When ordered Ta1.5Nb0.5Ru (space group P-1, #2) is calculated with r2SCAN+SOC (remark: doubtful: it includes the strain energy of another functional's geometry), the relative energy vs. Amm2 ordering is -1.414 meV atom⁻¹.